First-principles data

stannite Ag2CdGeSe4 in I-42m by HSE → least vertical distance from the electrons' band to the next, near its edge, in HSE06, up to 5 eV 2.13 eV
orthorhombic ZnCd2HgS4 in Pmn2_1, carriers: electrons by HSE → least vertical distance from the electrons' band to the next, near its edge, in HSE06, up to 5 eV 1.30 eV